First-principles data

K3ErF6 (P21/c) by DFT (r2SCAN) => separation between the STH level and the top of the valence band 5.26 eV, EST (hole) 2.18 eV, energy barrier for small-polaron hopping of holes 0.183 eV